Calculated properties

Crystal  Symmetry  Method  Result
LaTlSTe  R3m  HSE06 hybrid DFT  unit cell volume (hexagonal axes, Z = 3) 407.6 Å³; volume per atom 33.97 Å³
Rb$_{6}$Na$_{4}$Cu$_{2}$BiSb$_{3}$  R$\bar{3}$m  r2SCAN+rVV10  cell volume V (hexagonal axes, 96 atoms) 3149 Å³
Li$_{2}$CeP$_{2}$  P$\bar{3}$m1  r2SCAN meta-GGA  unit cell volume (5 atoms) 99.35 Å³
SnTe  P6$_{3}$/mmc  PET-MAD-S 1.6 (machine-learned potential)  unit cell volume (4 atoms) 132.2 Å³